Q: What does r²SCAN+rVV10 give for Cs3AsTe3 (C2/c, #15) (temperature: 300)?
A: The κph ∥ c (300 K, BTE, r2SCAN) is 0.30 W/m-K.

Task: estimate the r²SCAN+rVV10 result for Ga3Mo2S7 (P-6, #174) (temperature: 300).
Answer: κph ∥ c (300 K, BTE, r2SCAN) 1.54 W/m-K

Q: What does r²SCAN+rVV10 give for Ag3AuSb4Te4 (Pc, #7) (temperature: 300)?
A: The κph ∥ c (300 K, BTE, r2SCAN) is 1.56 W/m-K.

Task: estimate the r2SCAN result for diamond cubic Si (temperature: 300).
Answer: κph ∥ c (300 K, BTE, r2SCAN) 162.91 W/m-K
In the lab, Si (Fd-3m) shows a thermal conductivity of 157 W/(m K) (intrinsic, pure).